{"formula": "DyLi₃P₂", "sg": "P3̄m1", "xc": "r²SCAN shifted to the HSE06 gap", "no(589 nm)": 4.07, "c-axis refractive index at 589 nm": 3.93}
{"formula": "Br₄F₂OsRb₂", "sg": "C2/m", "xc": "r²SCAN+rVV10 shifted to the HSE06 gap", "n (λ = 589 nm, E at 48° to a)": 1.74, "refractive index nb at 589 nm": 1.95, "n at 589 nm along the indicatrix axis 10° from the crystallographic c axis": 1.97}
{"formula": "Na₂Te₆UY₂", "sg": "C2/m", "xc": "r²SCAN+rVV10 shifted to the HSE06 gap", "RI (λ = 589 nm, ⊥ ab plane)": 2.62, "refractive index n at 27° from [010] (λ = 589 nm)": 3.05, "n (λ = 589 nm, E at 27° to a)": 3.10}
{"formula": "Cu₃Er₂RbS₅", "sg": "Cmcm", "xc": "r²SCAN shifted to the HSE06 gap", "a-axis refractive index at 589 nm": 2.73, "refractive index nb at 589 nm": 2.73, "c-axis refractive index at 589 nm": 2.86}